{"formula": "VWO5", "sg": "Pmc21", "xc": "GGA-PBEsol", "unit-cell volume (14 atoms) [Å³]": 218.0}
{"formula": "Cu4Au3Zn4", "sg": "Immm", "xc": "r²SCAN", "unit-cell volume [Å³]": 305.4, "number of formula units Z": 2, "volume per atom [Å³]": 13.88}
{"formula": "Cd4MgSeTe4", "sg": "R3m", "xc": "GGA-PBEsol", "unit-cell volume (hexagonal axes, 30 atoms) [Å³]": 982.3}
{"formula": "Sn4C3Ge", "sg": "P3m1", "xc": "rev-vdW-DF2", "unit-cell volume (8 atoms) [Å³]": 151.9}
{"formula": "Cs4TlBi3", "sg": "Pmm2", "xc": "r²SCAN+rVV10", "unit-cell volume [Å³]": 400.3, "number of formula units Z": 1}
{"formula": "TaBe2", "sg": "P6/mmm", "xc": "r²SCAN", "unit-cell volume (Z = 1) [Å³]": 34.05}
{"formula": "TmNiSb", "sg": "F-43m", "xc": "GGA-PBEsol", "unit-cell volume [Å³]": 245.5, "number of formula units Z": 4}
{"formula": "NaBa2Cu3S5", "sg": "C2/m", "xc": "PBE0", "unit-cell volume (Z = 4) [Å³]": 946.4, "volume per atom [Å³]": 21.51}